Computed values

crystal; theory; RPA energy difference ΔE = E(AFM) − E(FM) [meV per magnetic atom]; single-anion-mediated magnetic coupling from the RPA [meV]
β-CsCoO₂; the RPA on the spins' coupling (on r2SCAN+U's orbitals); -175; -87.4